Computed values

At the r2SCAN+rVV10 level, CuTa2S6 (space group C2/m, #12) shows a magnetization M of 0.00 Bohr magnetons per atom.
According to r2SCAN, Mo2B9P13 (space group R3m, #160) has a shear modulus μ of 146 GPa and an elastic modulus of 337 GPa.
At the r2SCAN level, zirconia covered by crystalline ScVN2, with 7 O/nm² at the interface (remark: a learned potential made the glass; this method failed its lab check) shows an effective work function (EWF) of 3.862 eV.
According to rigid-ion Morse (force field), Ba4Ge3O10 (space group I4/mmm) (-0.75% uniaxial strain along [110]) has a volume of 13.0 Å^3/atom.
According to r2SCAN, monoclinic cesium hydrogen sulfate has an elastic constant C11 of 28.6 GPa, an elastic constant C12 of 11.3 GPa, an elastic constant C13 of 6.5 GPa, an elastic constant C22 of 27.0 GPa, an elastic constant C23 of 18.4 GPa and an elastic constant C33 of 35.4 GPa.
At the r2SCAN level, BaCu2SiTe3Se (space group Cm, #8) shows a me* of 0.48 m0.
According to PET-MAD-S 1.6 (machine-learned potential), InGa3Sb2As2 (space group R3m) has a stiffness matrix element C44 of 27.40 GPa, a Hill-averaged Poisson ratio of 0.261, an empirically estimated Vickers hardness of 4.623 GPa, an isotropic aggregate VP of 4.165 km/s, a polycrystalline shear wave velocity of 2.367 km/s and a Debye temperature derived from elastic moduli of 260.4 K.
At the HSE06 level, PtSnSe (space group P2_13, #198) shows an optical permittivity ε_opt of 20.1, a refraction index of 4.48, a birefringence δ of 0.000, a sub-bandgap reflectance of 0.403 and an electronic dipole polarizability of 13.0 Å³ per formula unit.
At the r2SCAN level, ZnPbP2 (space group I-42d, #122) shows an E_form of -0.08 eV atom⁻¹.
According to r2SCAN, La4CuZnRh2O12 (space group P-1, #2) has a volume of 12.3 Å^3/atom.
According to r2SCAN, CaCu2S2 (space group P-3m1, #164) has an electron Fröhlich coupling constant of 0.503, a polaron binding energy for electrons of 19 meV, an electron effective mass including polaronic renormalisation of 0.24 m0, a hole polaron coupling constant (Froehlich alpha) of 0.888, a polaron binding energy for holes of 33 meV and a polaron effective mass mp* (holes) of 0.85 m0.
According to r2SCAN, MoMn2B4 (space group Immm, #71) has a bulk modulus B of 261 GPa.